Calculations on amorphous Si80Sc20 oxynitride with 30% N with r2SCAN (remark: a learned potential made the glass) yield an energy of formation (E_form) of -2.423 eV atom⁻¹.